- Hf3B4As (P-6m2): DFT-r2SCAN volume of the unit cell 96.16 Å³, number of formula units Z 1, volume per atom 12.02 Å³
- Y5PdIn4 (P4/mmm): DFT-PBEsol volume of the unit cell 245.7 Å³, number of atoms in the cell 10, volume per atom 24.57 Å³
- ZnMoO4 (zinc molybdate) (I4_1/a): PBEsol+U volume of the unit cell (24 atoms) 256.8 Å³, volume per atom 10.70 Å³
- C40 tantalum digermanide: CHGNet 0.3.0 (machine-learned potential) volume of the unit cell (9 atoms) 147.7 Å³, volume per atom 16.41 Å³
- RuSi2 (Fm-3m): DFT-PBE volume of the unit cell (12 atoms) 184.3 Å³
- Rh (Fm-3m): MACE-MPA-0 (machine-learned potential) volume of the unit cell (4 atoms) 56.60 Å³
- ZrNbC2 (R-3m): optB86b-vdW volume of the unit cell (hexagonal axes) 144.8 Å³, number of atoms in the cell 12, volume per atom 12.07 Å³
- MgCdSe2 (R-3m): DFT-PBEsol volume of the unit cell (hexagonal axes) 256.6 Å³, number of formula units Z 3
- NaFeO2 (sodium ferrite) (P4_12_12): DFT-r2SCAN volume of the unit cell (Z = 4) 220.0 Å³, volume per atom 13.75 Å³
- LiIn2SbS2 (I-4m2): GAM volume of the unit cell 339.3 Å³, number of atoms in the cell 12, volume per atom 28.27 Å³
- MgMoB4 (Immm): DFT-r2SCAN volume of the unit cell (12 atoms) 105.8 Å³
- NbW (P4/nmm): DFT-r2SCAN volume of the unit cell 67.21 Å³, number of formula units Z 2, volume per atom 16.80 Å³
- ScBiAl2O6 (R3): r2SCAN+rVV10 volume of the unit cell (hexagonal axes) 309.4 Å³, number of formula units Z 3
- B4P2BiSb (P-4m2): DFT-r2SCAN volume of the unit cell 120.9 Å³, number of formula units Z 1
- RbZnIn2P3 (P3m1): DFT-r2SCAN volume of the unit cell 179.2 Å³, number of atoms in the cell 7
- Sr2AlTaO6 (strontium aluminum tantalate) (P4/mmm): SevenNet-0 (machine-learned potential) volume of the unit cell 123.8 Å³, number of formula units Z 1, volume per atom 12.38 Å³
- AgCd2AlS4 (Ama2): DFT-HSE06 volume of the unit cell 753.0 Å³, number of atoms in the cell 32, volume per atom 23.53 Å³
- MnHfF6 (R-3): DFT-HSE06 volume of the unit cell (hexagonal axes) 420.1 Å³, number of atoms in the cell 24
- Ba2MgS2I2 (I4/mmm): DFT-HSE06 volume of the unit cell (14 atoms) 448.2 Å³
- Y4Zr (I4/m): DFT-HSE06 volume of the unit cell 309.4 Å³, number of formula units Z 2
- IrNiCu2 (P4mm): SevenNet-l3i5 (machine-learned potential) volume of the unit cell (Z = 1) 50.11 Å³, volume per atom 12.53 Å³
- RuAl2 (Fddd): DFT-PBEsol volume of the unit cell 330.1 Å³, number of formula units Z 8, volume per atom 13.76 Å³
- Ag2CrV2S6 (C2/m): DFT-r2SCAN volume of the unit cell 437.8 Å³, number of atoms in the cell 22
- Mn2Pd3Zn (P2/m): DFT-r2SCAN volume of the unit cell (Z = 1) 86.82 Å³